Calculated properties

| crystal | symmetry | functional | unit-cell volume (24 atoms) [Å³] | volume per atom [Å³] |
|---|---|---|---|---|
| tetragonal PbYbF4 | I41/amd | HSE06 | 387.6 | 16.15 |